Simulation summary

compound; symmetry; case; functional; result
WMo; -; (100) slab, approximately 8 Å thick, with Ta on the outermost Mo sites; PBEsol; "mean distance to the nearest neighbour 2.657 Å; height between the outermost atoms 6.292 Å; distance from a replaced site to the nearest atom of the rest of the film 2.680 Å"
Ca3Au; P21/m; -; r2SCAN; "unscreened plasma energy of free electrons 3.12 eV; least unscreened plasma energy over polarisations 2.89 eV; lowest plasmon 3.86 eV; width of clear window above plasmon 0.00 eV; plasmonic quality −ε1/ε2 at 633 nm 1.2; sunlight absorbed by an opaque piece 30 %"
Lu₂WO₆ (001) (P2/c) grown on InF₃ (101̄4) (R3̄c); -; -; r2SCAN+rVV10; "work of separation 2.69 J/m²; shortest distance across 2.03 Å; interface dipole -2.83 eV"
Ca₄Ta₂O₉; #176; -; r2SCAN; electron effective mass 2.20 m_e
CsGdS2; R-3m; -; r2SCAN+rVV10; "energy above hull 0.0 meV/atom; cohesive energy 4.94 eV/atom; density 5.02 g/cm³"
Ba₂Pt₄ZnAs₃; #115; -; r2SCAN; "quadrupole coupling size (Zn) 10.2 MHz; highest NQR line (Zn) 3.06 MHz"
Rb₂TiAs₂; #72; -; r2SCAN+rVV10; magnetic moment 0.00 μB/atom
Ta₄Mo₃W; #123; at the lattice parameters of Ta₄Nb₃W; PBEsol+DMFT; "largest lasting moment of a d shell in the paramagnet 0.101 μB; largest instantaneous moment of a d shell 1.744 μB; mass enhancement of the quasiparticles 1.056"
Y₂Co(SO₄)₂(TeO₃)₂; #2; -; r2SCAN+U; "elastic constant (C11) 122 GPa; elastic constant (C12) 45.2 GPa; elastic constant (C13) 10.1 GPa; elastic constant (C22) 87.3 GPa; elastic constant (C23) 6.3 GPa; elastic constant (C33) 55.2 GPa"
Y6SeS5; C2/m; -; r2SCAN; "elastic constant (C44) 75.2 GPa; elastic constant (C55) 75.1 GPa; elastic constant (C66) 49.5 GPa; elastic constant (C15) -35.0 GPa; elastic constant (C25) 35.1 GPa; elastic constant (C35) 0.2 GPa"
Fe2PdAl3; P4/mmm; -; r2SCAN; "energy above hull 49 meV/atom; cohesive energy 4.46 eV/atom; density 6.43 g/cm³"
Lu7InO12; Pm; on the lattice of Sc7InO12; PBEsol; "lowest optical phonon at the zone centre (negative if imaginary) 69.89 cm⁻¹; mean electronic relative permittivity 5.235; long-wavelength refractive index (mean over directions) 2.288"
Sr₇GeN₆; #60; Ge self-interstitial, reservoirs: phases into which the host would decompose; r2SCAN with HSE06 band edges; "formation energy with Fermi level at valence band top (charge +1) 1.76 eV; formation energy with Fermi level at valence band top (charge -1) 5.21 eV; formation energy with Fermi level at valence band top (charge -2) 7.29 eV"
Ti₂MoZn; #225; spin-orbit: if heavy; r2SCAN with the coupling to phonons; Sommerfeld coefficient γ in r2SCAN, with any correction for spin-orbit coupling 20.41 mJ/(mol K²)
Pb₄HgS₃Se₂; #107; -; mTASK; calculated band gap 0.00 eV
Ba₂BiInSe₅; #36; Sn atom occupying a Bi lattice site; r2SCAN+rVV10 with HSE06 band edges; "zero phonon line (hole capture at charge -1) 0.98 eV; relaxation energy (hole capture at charge -1) 0.41 eV; mean phonon energy (hole capture at charge -1) 16 meV; lower bound on the Huang Rhys factor (hole capture at charge -1) 25.7; classical barrier to nonradiative capture (hole capture at charge -1) 0.20 eV; emission peak if radiative (hole capture at charge -1) 0.57 eV"
Li4GeO4; Cmcm; self-trapped electron; r2SCAN; "trapping energy 0.39 eV; level below conduction band 2.56 eV; distortion energy 2.17 eV; hopping barrier 0.39 eV"
Hf₂Pt₂GaSb; #122; -; PBEsol; volume 20.1 Å³/atom
CuAuSi; #216; -; r2SCAN; "absorption of a small sphere in water (400 to 700 nm) 36 μm²/μm³; absorption of a small sphere in water (700 to 1350 nm) 0.73 μm²/μm³"
Al4(P2S6)3; C2; -; r2SCAN+rVV10; formation energy -0.63 eV/atom
Lu3RuO7; Amm2; -; r2SCAN; "rms displacement along one axis at 298 K (Lu) 0.069 Å; rms displacement along one axis at 298 K (Ru) 0.056 Å; rms displacement along one axis at 298 K (O) 0.087 Å"
Ti₂IrZn; #123; -; r2SCAN; volume 15.0 Å³/atom
LaIrGa₃; #107; -; HSE06; lowest optical phonon at the zone centre (negative if imaginary) 60.26 cm⁻¹
Zr₂NbTe₄; #12; -; r2SCAN+rVV10; magnetic moment 0.00 μB/atom